rhombohedral YSc7N8 (space group R-3m, rhombohedral) by SevenNet-0 (machine-learned potential) -> conventional cell volume (hexagonal axes, 48 atoms) 572.4 Å³, volume per atom 11.93 Å³
rhombohedral Zn3GaAlS6 (space group R3m, rhombohedral) by r2SCAN+D3(BJ) -> conventional cell volume (hexagonal axes) 629.9 Å³, number of formula units Z 3, volume per atom 19.09 Å³
tetragonal BaMgPtGe2 (space group I-4m2, tetragonal) by PBEsol -> conventional cell volume (Z = 2) 215.2 Å³
orthorhombic Ba4Li3AgP4 (space group Imm2, orthorhombic) by r2SCAN+rVV10 -> conventional cell volume (24 atoms) 610.3 Å³
cubic UCo4Sn (space group F-43m, cubic) by PBEsol -> conventional cell volume (Z = 4) 322.7 Å³
antiperovskite manganese copper nitride (space group Pm-3m, cubic) by r2SCAN (remark: not the ground state) -> conventional cell volume 60.95 Å³, number of atoms in the cell 5
K3AuTe (space group Pnma) by r2SCAN -> conventional cell volume 846.0 Å³, number of formula units Z 4, volume per atom 42.30 Å³
rhombohedral ReAgF6 (space group R-3, rhombohedral) by PBEsol -> conventional cell volume (hexagonal axes) 368.6 Å³, number of formula units Z 3
CsNaCd2I6 (space group C2) by HSE06 -> conventional cell volume 1052 Å³, number of atoms in the cell 20, volume per atom 52.59 Å³
hexagonal TiWO2 (space group P-6, hexagonal) by PBE -> conventional cell volume (Z = 3) 133.3 Å³
rhombohedral lithium hexafluoroantimonate(V) (LiSbF6) (space group R-3, rhombohedral) by r2SCAN -> conventional cell volume (hexagonal axes) 306.7 Å³, number of atoms in the cell 24
monoclinic ScV2O6 (space group Pc, monoclinic) by r2SCAN+U -> conventional cell volume 193.1 Å³, number of atoms in the cell 18